Simulation summary

| crystal | symmetry | case | theory | result |
|---|---|---|---|---|
| K2InNpCl6 | C2/m | - | r2SCAN+rVV10 | theoretical electronic band gap 1.84 eV |
| SrCa5Te6 | C2/m | at 600 K | r2SCAN+rVV10 | κL along a 3.4 W/(m K); phonon thermal conductivity along b 3.2 W/(m K); lattice part of the thermal conductivity along c 3.4 W/(m K) |
| Sn6SiO8 | F-43m | - | r²SCAN | elastic tensor component C11 61.6 GPa; elastic tensor component C12 32.8 GPa; elastic tensor component C44 28.9 GPa |
| Ba2CuSn2Zn | P-6m2 | - | GGA-PBEsol | heat of formation -0.46 eV per atom |
| Ga2TeSe2 | I41md | - | strained cells' levels (r2SCAN, without spin-orbit coupling) | deformation potential Ξ of the conduction band 0.8 eV |
| Al2Ga3InSb6 | Cm | - | HSE06 | lowest optical phonon frequency at Γ (imaginary shown as negative) 38.39 1/cm |
| La2O6PbSn | R-3 | - | PET-MAD-S 1.6 (machine-learned potential) | C44 30.66 GPa; Poisson's ratio (Voigt–Reuss–Hill average) 0.321; speed of sound (longitudinal, polycrystalline) 4.390 km s⁻¹; shear sound speed (polycrystalline) 2.254 km s⁻¹; Debye temperature from elastic constants 298.3 K |
| MgSr3Zn2 | P4/mmm | - | r²SCAN | average Bader volume of Sr 23.2 Å³; average Bader volume of Mg 44.1 Å³; average Bader volume of Zn 38.1 Å³ |